Simulation summary

Q: What does r²SCAN give for ThCu2Ba2S5 [No. 12]?
A: The shear elastic modulus is 30 GPa and the modulus of elasticity in tension is 76 GPa.

Task: estimate the r2SCAN+rVV10 with HSE06 band edges result for the rhombohedral PrAlO3(10-14)/orthorhombic LaGaO3(001) heterojunction (remark: 4f levels left out).
Answer: valence band offset of the film with respect to the substrate -0.0607 eV and conduction band offset of the film with respect to the substrate -0.121 eV